First-principles data

MgCN2 [R-3m] | r2SCAN | volume of the conventional unit cell (hexagonal axes): 129.6 Å³ | number of formula units Z: 3
AgCl6SnTl [P312, No. 149] | r2SCAN | volume of the conventional unit cell (Z = 1): 276.2 Å³
Al2F8Hf [C2/m, No. 12] | PET-MAD-S 1.6 (machine-learned potential) | volume of the conventional unit cell: 287.8 Å³ | number of formula units Z: 2 | volume per atom: 13.08 Å³
In2Mg3Zn [P4/mmm, No. 123] | PBEsol | volume of the conventional unit cell: 124.7 Å³ | number of formula units Z: 1 | volume per atom: 20.79 Å³
O2Te [P21/c, No. 14] | r2SCAN | volume of the conventional unit cell: 382.3 Å³ | number of formula units Z: 8 | volume per atom: 15.93 Å³
NNbSn3 [Pm-3m, No. 221] | revTPSS | volume of the conventional unit cell: 94.73 Å³ | number of atoms in the cell: 5
Cd2SSe [Cm, No. 8] | LDA | volume of the conventional unit cell: 622.7 Å³ | number of formula units Z: 6
As2CdK4 [R-3m, No. 166] | vdW-DF3-opt2 | volume of the conventional unit cell (hexagonal axes): 782.1 Å³ | number of formula units Z: 3 | volume per atom: 37.24 Å³